First-principles data

| Crystal | Space group | System | Functional | Remark | Result |
|---|---|---|---|---|---|
| Im-3m Cs(100) on Fm-3m CaS(100) | - | - | r2SCAN+rVV10 | - | shortest film–substrate distance 3.65 Å; interface dipole potential step ΔV -0.179 eV |
| MgLaPt2Zn2 | P-3m1 | - | r2SCAN | - | ΔH_f -0.86 eV/atom |
| orthorhombic Sr3P | Pnma, No. 62 | - | r2SCAN+rVV10 | - | worst-axis resistivity scaling figure of merit ρ_0 × λ 783 ×10⁻¹⁶ Ω m²; current spin polarization -13 % |
| FePd3 | I4/mmm | (100) surface, 7.7 Å film | WC | - | density of electronic states g(E) within roughly 0.2 eV on either side of the Fermi level 0.848 states/eV per atom; electron spin polarization in an energy window around E_F -51.05 %; maximum local spin moment 3.329 μ_B |
| 2H delafossite copper indium oxide | - | - | r2SCAN with spin–orbit coupling | The undoped crystal's own electrons and holes change the coefficient by 10 μV/K or more up to 10¹⁹ per cm³ at 600 K and up to 10²⁰ at 900 K, and the second set's often at heavier doping and lower temperature too. Those values, of which some even have their sign reversed, hang on the gap, and on giving electrons and holes the same relaxation time. r2SCAN usually makes a gap too narrow. HSE06 gives these bands a gap of 1.68 eV | intrinsic σ/τ along the a axis at 600 K 0.028 ×10¹⁸ per Ω m s; intrinsic σ/τ along the a axis at 900 K 0.39 ×10¹⁸ per Ω m s; intrinsic c-axis conductivity normalised by the relaxation time τ at 600 K 0.020 ×10¹⁸ per Ω m s; intrinsic c-axis conductivity normalised by the relaxation time τ at 900 K 0.29 ×10¹⁸ per Ω m s |
| Al3GaGe2O10 | Cm | - | HSE06+BSE | - | refractive index at 589 nm including excitonic effects 1.875 |
| cubic PdSnS | P2_13, No. 198 | - | r2SCAN | - | volume per atom 19.6 Å^3/atom |
| tetragonal SrCa5Mg4 | P4/mmm, No. 123 | - | r2SCAN | - | PDOS(E_F) of strontium 4d orbitals per eV per atom of Sr 1.17; PDOS(E_F) of calcium 3d orbitals per eV per atom of Ca 0.84 |